At the DFT (LDA) level, Sc2H2ClBr3 (space group No. 156) shows a unit-cell volume of 138.9 Å³, a number of formula units Z of 1 and a volume per atom of 17.37 Å³. At the PET-OMat-S (machine-learned potential) level, Ca2OF2 (space group No. 65) (remark: doubtful: it relaxed to a cell whose proportions differ from the given one's by over 8%) shows a volume of the conventional unit cell (10 atoms) of 156.8 Å³ and a volume per atom of 15.68 Å³. According to DFT (r2SCAN), Ti3TaGe2C2 (space group No. 156) has a volume of the unit cell of 107.8 Å³ and a number of atoms in the cell of 8. According to mBEEF, Zr3As4 (space group I-43d) has a unit cell volume (Z = 4) of 532.0 Å³. According to DFT (PBEsol), TaNbTe8 (space group P422) has a volume of the conventional unit cell of 284.0 Å³ and a number of atoms in the cell of 10. According to r2SCAN+rVV10, Tl2HgCd3Te5 (space group No. 8) has a volume of the unit cell of 749.5 Å³ and a number of atoms in the cell of 22. According to DFT (PBEsol), W3MoO12 (space group No. 107) has a unit cell volume of 444.9 Å³ and a number of formula units Z of 2. At the DFT (r2SCAN) level, Rb2PbSe2O8 (space group R-3m) shows a unit cell volume (hexagonal axes, Z = 3) of 637.9 Å³ and a volume per atom of 16.36 Å³. According to DFT (LDA), ScIn2AlN4 (space group No. 10) has a unit cell volume of 87.14 Å³ and a number of formula units Z of 1. At the DFT (PBEsol) level, CoCu5 (space group No. 65) shows a unit cell volume of 134.0 Å³ and a number of formula units Z of 2. At the hybrid DFT (HSE06) level, MoWRu5Cu (space group Amm2) shows a cell volume (Z = 2) of 217.3 Å³. According to DFT (PBEsol), rock-salt InAs (space group No. 225) has a conventional cell volume (8 atoms) of 180.4 Å³ and a volume per atom of 22.55 Å³. At the DFT (r2SCAN) level, CsTi3Te3 (space group No. 176) shows a cell volume of 450.0 Å³ and a number of atoms in the cell of 14. According to rev-vdW-DF2, NiAl5 (space group No. 164) has a unit-cell volume (Z = 1) of 90.56 Å³. At the DFT (r2SCAN) level, RbLuSb2O7 (space group No. 74) shows a unit cell volume of 584.8 Å³, a number of atoms in the cell of 44 and a volume per atom of 13.29 Å³. According to DFT (r2SCAN), Cu3NiS4 (space group No. 121) has a conventional cell volume of 272.8 Å³ and a number of formula units Z of 2.